{"formula": "orthorhombic LiV2S4", "sg": "Pnnm", "xc": "r2SCAN", "magnetization M [μ_B/atom]": 0.00}
{"formula": "rhombohedral RbSbB6O12", "sg": "R-3", "xc": "r2SCAN+rVV10", "magnetization M [μ_B/atom]": 0.00}
{"formula": "orthorhombic Co6Fe4NiPt", "sg": "Fmm2", "xc": "r2SCAN", "magnetization M [μ_B/atom]": 1.91}
{"formula": "A-site-ordered perovskite LaMn3Cr4O12", "xc": "HSE06", "magnetization M [μ_B/atom]": 0.00}
{"formula": "SrZnO2", "sg": "Pnma", "xc": "HSE06", "magnetization M [μ_B/atom]": 0.00}
{"formula": "orthorhombic Ta2NiC2", "sg": "Immm", "xc": "r2SCAN", "magnetization M [μ_B/atom]": 0.00}
{"formula": "triclinic B4H4S6", "sg": "P1", "xc": "r2SCAN+D4", "magnetization M [μ_B/atom]": 0.00}
{"formula": "rhombohedral Tl2BrCl", "sg": "R-3m", "xc": "r2SCAN+rVV10", "magnetization M [μ_B/atom]": 0.00}
{"formula": "cubic CoAl", "sg": "Pm-3m", "case": "on the lattice of IrAl", "xc": "PBEsol", "magnetization M [μ_B/atom]": 0.00}
{"formula": "monoclinic Tl4InAs3", "sg": "Pc", "xc": "r2SCAN+rVV10", "magnetization M [μ_B/atom]": 0.00}
{"formula": "antifluorite Rb2O", "sg": "Fm-3m", "xc": "rev-vdW-DF2", "magnetization M [μ_B/atom]": 0.00}
{"formula": "PbW2O7", "sg": "I4/mmm", "xc": "r2SCAN", "magnetization M [μ_B/atom]": 0.00}
{"formula": "orthorhombic La2CoSn4", "sg": "Amm2", "xc": "r2SCAN+rVV10", "magnetization M [μ_B/atom]": 0.00}
{"formula": "monoclinic PtSeI", "sg": "P21/m", "xc": "r2SCAN+D4", "magnetization M [μ_B/atom]": 0.00}
{"formula": "hexagonal Ac3TiBi5", "sg": "P63/mcm", "xc": "r2SCAN+rVV10", "magnetization M [μ_B/atom]": 0.00}
{"formula": "orthorhombic TiNbTc", "sg": "Pnma", "xc": "r2SCAN", "magnetization M [μ_B/atom]": 0.00}